With MACE-MPA-0 (machine-learned potential), we obtain for Ta5WCo4 (P4/mmm) a bulk modulus B of 218 GPa.
With r2SCAN, we obtain for BiO2 (Fm-3m) a bulk modulus B of 157 GPa.
With r2SCAN, we obtain for Ba3B6O11(OH)2 (Pc) a bulk modulus B of 80 GPa.
With MACE-MPA-0+D3(BJ) (machine-learned potential), we obtain for LiTaSe3 (Pnma) (remark: doubtful: it relaxed to a cell whose proportions differ from the given one's by over 8%) a bulk modulus B of 40 GPa.
Calculations on Ti4GaC2Bi (P-6m2) with r2SCAN yield a bulk modulus B of 135 GPa.
Calculations on rhenium tetraboride (P6_3/mmc) with r2SCAN, Reuss's bound, as under hydrostatic pressure yield a bulk modulus B of 313 GPa.
Calculations on Fe3CoRh4 (Im-3m) with r2SCAN yield a bulk modulus B of 215 GPa.
With r2SCAN, we obtain for Ba4AgIn3 (P4/mmm) a bulk modulus B of 23 GPa.